{"formula": "BBaSe4Y", "sg": "P2_1/m", "xc": "r²SCAN+rVV10", "energy above hull [meV/atom]": 39, "cohesive energy [eV/atom]": 4.94, "density [g/cm³]": 5.26}